Computed values

With DFT (r2SCAN), we obtain for Ir<sub>4</sub>Al (I4/m) a ΔE<sub>hull</sub> of 87 meV/atom, a cohesive energy per atom of 6.75 eV atom⁻¹, a total DOS at the Fermi energy of 0.83 per eV per atom, an unrenormalized Sommerfeld coefficient γ<sub>0</sub> of 9.75 mJ/(mol K²), a calculated density of 18.75 g/cc and a SOC-corrected formation energy of -0.322 eV atom⁻¹.
Calculations on a HfFeGe(100) slab (I4/mmm) (3.7 Å slab) with PBEsol+DMFT yield a γ of 24.213 mJ/(mol K²).
With PBEsol+DMFT, we obtain for Ni<sub>2</sub>Ru (P2/m) a γ of 14.424 mJ/(mol K²).
With DFT (r2SCAN), we obtain for LaZn<sub>2</sub>Sn<sub>2</sub> (Cmcm) a ΔE<sub>hull</sub> of 76 meV/atom, a cohesive energy per atom of 3.09 eV atom⁻¹, a total DOS at the Fermi energy of 0.30 per eV per atom, an unrenormalized Sommerfeld coefficient γ<sub>0</sub> of 3.55 mJ/(mol K²), a calculated density of 7.17 g/cc and a SOC-corrected formation energy of -0.416 eV atom⁻¹.
Calculations on WFe<sub>5</sub>Al<sub>4</sub> (P4/mmm) with PBEsol+DMFT yield a γ of 49.57 mJ/(mol K²).
With DFT (r2SCAN), we obtain for Eu<sub>3</sub>TiO<sub>6</sub> (Cmc2<sub>1</sub>) a ΔE<sub>hull</sub> of 0.0 meV/atom, a cohesive energy per atom of 6.18 eV atom⁻¹, a total DOS at the Fermi energy of 1.02 per eV per atom, an unrenormalized Sommerfeld coefficient γ<sub>0</sub> of 24.0 mJ/(mol K²) and a calculated density of 6.69 g/cc.
With PET-OMAD-S (machine-learned potential), we obtain for CaSn<sub>3</sub>Se<sub>4</sub> (Pm-3m) an orientation-averaged linear thermal expansion coefficient α<sub>L</sub>(300 K) of 18.68 ×10⁻⁶ K⁻¹, a Grüneisen γ(300 K) of 1.905, a C<sub>p</sub> at 300 K of 201.28 J/(mol K) and an absolute entropy at 298.15 K of 360.08 J/(mol K).
With PBEsol+DMFT, we obtain for RhPt (P4/nmm) a γ of 8.880 mJ/(mol K²).
Calculations on Sc<sub>2</sub>Mg<sub>5</sub>Zn (Amm2) with DFT (r2SCAN) yield a ΔE<sub>hull</sub> of 54 meV/atom, a cohesive energy per atom of 2.32 eV atom⁻¹, a total DOS at the Fermi energy of 0.73 per eV per atom, an unrenormalized Sommerfeld coefficient γ<sub>0</sub> of 13.76 mJ/(mol K²) and a calculated density of 2.69 g/cc.
Calculations on MgZnSe2 (P-4m2) with r²SCAN, harmonic yield a r²SCAN-calculated S<sub>vib</sub> at 298 K of 137.2 J/(mol K), a r2SCAN wavenumber of the highest optical mode at Γ excluding the non-analytical term of 307 cm^-1, a softest unstable phonon frequency calculated with the r2SCAN functional (negative, or 0 if there is none) of 0 cm^-1, a r2SCAN wavenumber of the lowest Γ-point optical phonon (negative when imaginary) of 77 cm^-1, an average phonon frequency ⟨ω⟩ calculated with r2SCAN of 172 cm^-1 and a zero-point vibrational energy (ZPVE) from the r2SCAN meta-GGA of 32.1 meV/atom.
Calculations on Ag<sub>2</sub>Li<sub>2</sub>MoO<sub>4</sub> (C2/m) with PBEsol+DMFT yield a γ of 2.772 mJ/(mol K²).
Calculations on TiNbZn<sub>4</sub> (F-43m) with PBEsol+DMFT yield a γ of 22.398 mJ/(mol K²).